First-principles data

Calculations on NiP$_{4}$O$_{12}$ (space group C2/c) with r2SCAN+U yield a bulk modulus B of 39 GPa.
With r2SCAN+rVV10, we obtain for C$_{16}$H$_{14}$BaO$_{8}$ (space group C2/c) a bulk modulus B of 14 GPa.
Calculations on MnFeAl2 (space group Cmmm) with r2SCAN yield a bulk modulus B of 119 GPa.
Calculations on gallium(III) iodate (space group P6$_{3}$) with r2SCAN yield a bulk modulus B of 37 GPa.
With PBEsol+D3, we obtain for H$_{3}$SBr (space group R3m) (remark: doubtful: it relaxed to a cell whose proportions differ from the given one's by over 8%) a bulk modulus B of 27 GPa.
Calculations on NaLiZnTe2 (space group P2/m) with r2SCAN+rVV10 yield a bulk modulus B of 29 GPa.
With HSE12s, we obtain for LiTaPtHg (space group F-43m) a bulk modulus B of 174 GPa.
With r2SCAN, we obtain for Be2WSiN4 (space group R3m) a bulk modulus B of 256 GPa.
Calculations on HfCu$_{4}$Zn$_{5}$ (space group P4/mmm) with r2SCAN yield a bulk modulus B of 130 GPa.
With r2SCAN+U, we obtain for dimanganese silicate (space group Pnma) a bulk modulus B of 129 GPa. Experimentally, it has a bulk modulus of 131 GPa (olivine).
Calculations on C$_{3}$H$_{7}$ClFN (space group P2$_{1}$/c) with r2SCAN+rVV10 yield a bulk modulus B of 17 GPa.
With r2SCAN, we obtain for Y2Rh2Sn3 (space group C2/m) a bulk modulus B of 108 GPa.
Calculations on Mg4PtCu (space group I422) with r2SCAN yield a bulk modulus B of 73 GPa.
With r2SCAN+rVV10, we obtain for Cu$_{2}$CdSnTe$_{3}$S (space group Cm) a bulk modulus B of 56 GPa.
Calculations on orthorhombic germanium(II) sulfide with r2SCAN+D4 yield a bulk modulus B of 28 GPa. In the lab, it shows a bulk modulus of 40.7 GPa (alpha-SnS type).
With r2SCAN, we obtain for ZrTiIr (space group Imma) a bulk modulus B of 185 GPa.
Calculations on LaYCo2Si4 (space group Amm2) with r2SCAN yield a bulk modulus B of 119 GPa.
With PBEsol, we obtain for WVSiGe3 (space group Amm2) a bulk modulus B of 179 GPa.
Calculations on Ni2GeSi3 (space group P4/nmm) with r2SCAN yield a bulk modulus B of 149 GPa.
Calculations on La$_{2}$Ga$_{3}$Si (space group Pmm2) with r2SCAN yield a bulk modulus B of 79 GPa.
With r2SCAN+rVV10, we obtain for Zn$_{2}$SnSb$_{2}$ (space group I4cm) a bulk modulus B of 53 GPa.
Calculations on BaV$_{13}$O$_{18}$ (space group P1) with r2SCAN+U yield a bulk modulus B of 156 GPa.
Calculations on La$_{3}$Au$_{2}$In$_{4}$ (space group C2/m) with r2SCAN yield a bulk modulus B of 66 GPa.
With PBEsol, we obtain for MgHg$_{4}$SeTe$_{4}$ (space group Imm2) a bulk modulus B of 42 GPa.
Calculations on SbTeSe$_{4}$ (space group P2/m) with r2SCAN+rVV10 yield a bulk modulus B of 34 GPa.
Calculations on Hf$_{3}$Se$_{4}$ (space group P6$_{3}$/m) with r2SCAN+rVV10 yield a bulk modulus B of 71 GPa.
Calculations on Mn2Pd6Ag (space group C2/m) with r2SCAN yield a bulk modulus B of 153 GPa.
Calculations on Li$_{2}$HfN$_{2}$ (space group P-3m1) with r2SCAN yield a bulk modulus B of 146 GPa.
Calculations on Hg$_{2}$NiTeO$_{6}$ (space group R-3) with r2SCAN+U+rVV10 yield a bulk modulus B of 162 GPa.
Calculations on Ni3Pt4Al (space group I4/mmm) with r2SCAN yield a bulk modulus B of 222 GPa.
Calculations on Ba$_{2}$SiSe$_{2}$S$_{2}$ (space group P2$_{1}$/m) with r2SCAN+rVV10 yield a bulk modulus B of 35 GPa.
Calculations on SrLaAgS$_{3}$ (space group Pnma) with r2SCAN+rVV10 yield a bulk modulus B of 52 GPa.